DFT results

Calculations on Pt7Ge (space group Fm-3m) with r²SCAN yield a unit cell volume of 488.6 Å³ and a number of formula units Z of 4. Calculations on hexagonal BN with r²SCAN+rVV10 yield a unit cell volume of 35.40 Å³ and a number of atoms in the cell of 4. Calculations on SnNb2O6 (space group C2/c) with vdW-DF3-opt2 yield a unit cell volume (Z = 4) of 469.1 Å³. With r²SCAN, we obtain for tetragonal Ag1 F8 La1 Sr2 (space group I4/mmm) a unit cell volume (24 atoms) of 385.9 Å³. With r²SCAN, we obtain for H-LaBO3 (space group P21/m) a unit cell volume of 128.6 Å³ and a number of atoms in the cell of 10. With HSE06, we obtain for tetragonal As1 La2 O2 (space group I4/mmm) a unit cell volume (Z = 2) of 214.7 Å³ and a volume per atom of 21.47 Å³. With PET-OMat-S (machine-learned potential), we obtain for cubic Bi3 Br3 Ga1 (space group Pm-3m) a unit cell volume of 233.5 Å³ and a number of formula units Z of 1. With r²SCAN, we obtain for rhombohedral Hg7 S2 Te5 (space group R3m) a unit cell volume (hexagonal axes, Z = 3) of 1374 Å³ and a volume per atom of 32.71 Å³.